Simulation summary

Within r²SCAN+rVV10, B1 NdTe (100) on top of cubic SrO (100) is found to have a closest atomic contact across the interface of 2.25 Å and an interfacial dipole of 2.13 eV.
Within r²SCAN+rVV10, bct In (101) on top of orthorhombic AgCu₂PS₄ (010) is found to have a closest atomic contact across the interface of 2.71 Å and an interfacial dipole of -0.52 eV.
Within r²SCAN+rVV10, B2 TmTl (111) on top of cubic Li₂S (111) is found to have a closest atomic contact across the interface of 2.77 Å and an interfacial dipole of 1.87 eV.
orthorhombic HfSi₂ (021) on top of cubic PbS (111), fit 2 was studied in r²SCAN+rVV10, where its closest atomic contact across the interface equals 2.93 Å and its interfacial dipole equals 0.913 eV.
monoclinic Ta₂Te₃ (20-1) on top of cubic HfO₂ (110) was studied in r²SCAN+rVV10, where its closest atomic contact across the interface equals 2.91 Å and its interfacial dipole equals -0.08 eV.
Within r²SCAN+rVV10, Fm-3m Pt(111) on P42/nmc HfO2(101) is found to have a closest atomic contact across the interface of 2.12 Å and an interfacial dipole of 0.422 eV.
Within r²SCAN+rVV10, face-centered cubic Al (100) on top of tetragonal Sm₂O₂Te (101), fit 3 is found to have a closest atomic contact across the interface of 1.79 Å and an interfacial dipole of 1.96 eV.
Within r²SCAN+rVV10, hexagonal PtSb (10-10) on top of rhombohedral Sb₂TeSe₂ (0001) is found to have a closest atomic contact across the interface of 3.24 Å.
tetragonal Ti₅Si₄ (001) on top of wurtz-stannite Cu₂MgSiSe₄ (110) was studied in r²SCAN+rVV10, where its closest atomic contact across the interface equals 2.28 Å and its interfacial dipole equals -0.88 eV.
Within r²SCAN+rVV10, Co2Si-type Ni₂Ge (001) on top of anosovite-type Ta₃N₅ (001) is found to have a closest atomic contact across the interface of 1.92 Å and an interfacial dipole of 1.32 eV.
Within r²SCAN+rVV10, I4/mmm NbGa3(001) on Fm-3m SrS(100) is found to have a closest atomic contact across the interface of 3.02 Å and an interfacial dipole of 1.53 eV.
R-3m Ti5Al2C3(0001) on P42/nmc ZrO2(001) was studied in r²SCAN+rVV10, where its closest atomic contact across the interface equals 2.07 Å and its interfacial dipole equals 1.03 eV.